Computed values

LaNbO3(TeO3) in P-1, no. 2, conduction electrons | HSE06 with spin–orbit coupling (remark: The electrons are so heavy that they may hop rather than move in bands, which the calculation assumes) | maximum PF/τ at room temperature 6.6 ×10¹⁰ W/(m K² s) | maximum PF/τ at 600 K 6.9 ×10¹⁰ W/(m K² s) | maximum PF/τ at 900 K 7.4 ×10¹⁰ W/(m K² s)
praseodymium tribromide in P6_3/m, no. 176, evaluated at temperature T = 300 K | r2SCAN+rVV10 | κ_lat (a axis) 1.4 W/m-K | lattice thermal conductivity κ_l in the b direction 1.4 W/m-K | c-axis phonon thermal conductivity k_ph 2.8 W/m-K
Pd3Au2Zn2 in C2/m, no. 12 | r²SCAN | main component V_zz of the EFG tensor at Zn 2.33 ×10²¹ V/m² | EFG asymmetry parameter η at the Zn site 0.11 | Zn NQCC (absolute value) 6.88 MHz | frequency of the uppermost Zn NQR line 2.06 MHz
amorphous H50Si32N18 at 1.859 g/cm³ | r2SCAN+rVV10 (remark: a learned potential made the glass; this method failed its lab check; its conductivities tend to be low) | κ_AF at 600 K 0.626 W/m-K
scheelite-type zirconium(IV) silicate, F-for-O substitution, growth conditions giving the lowest defect formation energy | r2SCAN with HSE06 band edges (remark: further charges may be stable) | formation energy for E_F in the middle of the band gap -0.21 eV
C12H12CuN4O4 in C2/c, no. 15 | r2SCAN+rVV10 | modulus of rigidity (G) 7.3 GPa | elastic modulus (E) 19.3 GPa | Poisson's ratio (μ) 0.31 | density ρ 1.83 g/cm3 | bulk modulus (K) 16.1 GPa | A^U 3.7
MgNi6Sn6 in P6/mmm | r²SCAN | unscreened free-carrier plasma energy ħω_p 3.74 eV | lowest unscreened intraband plasma energy over electric-field directions 3.11 eV | energy of the lowest-lying plasmon 15.44 eV | percentage of solar radiation absorbed by an opaque slab 43 % | visible light transmittance of a 10 nm film 26 % | width of the hyperbolic region 0.00 eV
CuPdSbS3 in P2_12_12_1, no. 19 | r2SCAN with spin–orbit coupling | valence-band spin splitting 28 meV | SOC-induced conduction-band spin splitting 21 meV
trirutile Ta2VO6 | r2SCANh | max. atomic moment 2.15 Bohr magnetons | magnetisation μ_0M 0.00 T | energy of the lowest non-ferromagnetic order relative to the ferromagnetic state -9 meV per magnetic atom
Cs3K3HgCl8 in R-3m, no. 166 | r2SCAN+rVV10 | main component V_zz of the EFG tensor at Cs -10.1 ×10²¹ V/m² | EFG asymmetry parameter η at the Cs site 0.30 | Cs NQCC (absolute value) 0.842 MHz | frequency of the uppermost Cs NQR line 0.179 MHz | main component V_zz of the EFG tensor at K 1.36 ×10²¹ V/m² | EFG asymmetry parameter η at the K site 0.40
Sn4Ge2S3Te3 in Pm | HSE06 | calculated maximum gap around the Fermi energy 0.448 eV | calculated electronic gap between occupied and empty levels 0.448 eV
BaIn7Sn5 in Imm2 | r²SCAN | average volume per atom 29 A^3/atom
BaAl2Ge2 in I4/mmm | r²SCAN | plasma frequency ω_p 6.25 eV | root-mean-square Fermi velocity 12.1 ×10⁵ m/s | product of electrical resistivity ρ and carrier mean free path λ 16.3 ×10⁻¹⁶ Ω m² | lowest Drude plasma frequency 1.80 eV | plasma frequency along the direction where it is highest 7.54 eV | resistivity × MFP along the best axis 11.4 ×10⁻¹⁶ Ω m²
CaAu6Zn4 in P-6m2 | r²SCAN | average imaginary part of the interband relative permittivity (800–2500 nm) 54
silver(111) on top of Ba3Nb2O8(0001), coincidence cell 2 | r2SCAN+rVV10 with HSE06 band edges (remark: this method failed a lab check: a barrier's change between two metals on one substrate) | φ_Bn 2.95 eV | φ_Bp 3.24 eV
tantalum monoboride (111)/Sb2Te2Se(0001) stack | r2SCAN+rVV10 | shortest nearest-neighbour distance across the interface 2.26 Å | interface dipole -0.137 eV
CuMn(PO4)2 in P2_1/m, no. 11, (10-1) face, terminated by 2 O over O, from the bulk band edges | HSE06 | surface ionization potential 8.9 eV
BaPtAuSn2 in P4/nmm, no. 129 | r²SCAN | orbital-resolved DOS at E_F for Ba 5d (eV⁻¹ per Ba atom) 0.53 | orbital-resolved DOS at E_F for Pt 5d (eV⁻¹ per Pt atom) 0.24 | orbital-resolved DOS at E_F for Au 5d (eV⁻¹ per Au atom) 0.11 | orbital-resolved DOS at E_F for Sn 5s (eV⁻¹ per Sn atom) 0.045 | orbital-resolved DOS at E_F for Sn 5p (eV⁻¹ per Sn atom) 0.55
PdCrF5 in C2/c, no. 15 | r2SCAN+U | max. atomic moment 2.38 Bohr magnetons | magnetisation μ_0M 0.00 T | energy of the lowest non-ferromagnetic order relative to the ferromagnetic state -8 meV per magnetic atom
InIrF6 in R-3 | HSE06 | average volume per atom 14 A^3/atom
Pb2SmAl3O8 in Pn-3m, Sm on Pb's site | r2SCAN with HSE06 band edges (remark: further charges may be stable; The perfect crystal gains by a distortion that a defect or a carrier set off in another calculation, so it is probably unstable at 0 K, and these numbers are for the undistorted form) | 0–0 transition energy for hole capture starting from charge state 0 3.47 eV | reorganization energy for hole capture by the q = 0 defect 1.21 eV | mean phonon energy ħω for hole capture at q = 0 34 meV | lower bound on the Huang–Rhys factor S for hole capture in charge state 0 35.2 | crossing-point barrier for nonradiative multiphonon hole capture by the center in charge state 0 1.06 eV | free-to-bound emission peak (radiative hole capture, initial q = 0) 2.26 eV
Rb2CeSc2S6 in C2/m, no. 12 | r2SCAN+rVV10 (remark: without LO-TO splitting) | top zone-centre optical mode 319 cm⁻¹
Ti3NiIr2In2Al in Amm2, no. 38 | r²SCAN | total DOS at the Fermi energy calculated with SOC 0.21 per eV per atom
La2Mg6Ge3 in P-62m, no. 189 | r²SCAN | orbital-resolved DOS at E_F for La 5d (eV⁻¹ per La atom) 0.26 | orbital-resolved DOS at E_F for La 4f (eV⁻¹ per La atom) 0.033 | orbital-resolved DOS at E_F for Ge 4s (eV⁻¹ per Ge atom) 0.009 | orbital-resolved DOS at E_F for Ge 4p (eV⁻¹ per Ge atom) 0.070